First-principles data

## tilasite (CaMgAsO4F), Li replacing Mg (Li_Mg)
r2SCAN with HSE06 band edges results
PL band width W(300 K) for electron capture by the 0 state: 0.81 eV

## Nb2Ba4TeO12 (R3m, no. 160), Te vacancy (V_Te)
r2SCAN with HSE06 band edges results
emission FWHM at 300 K for hole capture in charge state -2: 0.74 eV

## Ba3P6O6N8 (P-3, no. 147), C replacing N (C_N), site 2d at 1/3 2/3 0.57
r2SCAN with HSE06 band edges results
remark: further charges may be stable
PL band width W(300 K) for electron capture by the 0 state: 0.76 eV

## Li4CaB2O6 (Pnnm, no. 58), Na replacing Ca (Na_Ca)
r2SCAN with HSE06 band edges results
remark: further charges may be stable
PL band width W(300 K) for electron capture by the 0 state: 0.89 eV

## bismuth(III) iodide (P-31m, no. 162), Mg replacing Bi (Mg_Bi)
r2SCAN+rVV10 with HSE06 band edges results
remark: further charges may be stable
PL band width W(300 K) for electron capture by the 0 state: 0.50 eV

## double perovskite WCaSr2O6 (P21/c, no. 14), Pm replacing Ca (Pm_Ca)
r2SCAN with HSE06 band edges results
remark: further charges may be stable
emission FWHM at 300 K for hole capture in charge state 0: 0.64 eV

## Cu2B2SeS3 (C2, no. 5), Se vacancy (V_Se)
r2SCAN with HSE06 band edges results
emission FWHM at 300 K for hole capture in charge state -1: 0.27 eV

## CuInGeSe4 (I-4), Mg on Cu's site
r2SCAN+rVV10 with HSE06 band edges results
emission FWHM at 300 K for hole capture in charge state -1: 0.37 eV